When LuBe2C2 (lutetium beryllium carbide) (space group P-3m1) is calculated with r²SCAN, the total magnetic moment is 0.00 μB/formula unit.
We ran GGA-PBEsol on TaMoFe4 intermetallic (space group P-3m1) (remark: doubtful) and found that its total magnetic moment is 1.84 μB/formula unit.
When Ti2CrH6 (titanium chromium hydride) (space group I4/mmm) is calculated with GGA-PBE, the total magnetic moment is 0.00 μB/formula unit.
We ran r²SCAN on SrCu2GeSe4 (space group P3_121) and found that its total magnetic moment is 0.00 μB/formula unit.
When Mg3Zn intermetallic (space group P6_3/mmc) is calculated with r²SCAN, the total magnetic moment is 0.00 μB/formula unit.
When double perovskite Ba2ScSbO6 is calculated with r²SCAN, the total magnetic moment is 0.00 μB/formula unit.
We ran GGA-PBE on rocksalt GdN and found that its total magnetic moment is 7.00 μB/formula unit.
When RbFeSe2 (rubidium iron selenide) (space group C2/c) is calculated with HSE06, the total magnetic moment is 0.00 μB/formula unit.
When Ba3Al4 (space group I4/mmm) is calculated with r²SCAN, the total magnetic moment is 0.00 μB/formula unit.
When ScMgNi5 intermetallic (space group P1) is calculated with r²SCAN (remark: the magnetic order is undecided), the total magnetic moment is 0.93 μB/formula unit.
We ran r²SCAN on PrCoAs2 (praseodymium cobalt arsenide) (space group P2_1/m) (remark: 4f moments left out) and found that its total magnetic moment is 0.00 μB/formula unit.
When 2H-YCuO2 is calculated with r²SCAN+U, the total magnetic moment is 0.00 μB/formula unit.
We ran GGA-PBEsol on MnTiZr6 intermetallic (space group P-6m2) (remark: another spin order may be lower) and found that its total magnetic moment is 3.93 μB/formula unit.
When Ni3In (space group P63/mmc) is calculated with r²SCAN (remark: other calculations of this phase find no net moment), the total magnetic moment is 0.82 μB/formula unit.
We ran r²SCAN+rVV10 on La3InTe6 (lanthanum indium telluride) (space group Cmc2_1) and found that its total magnetic moment is 0.00 μB/formula unit.
When Pd4Au intermetallic (space group Immm) is calculated with r²SCAN (remark: the magnetic order is undecided), the total magnetic moment is 1.29 μB/formula unit.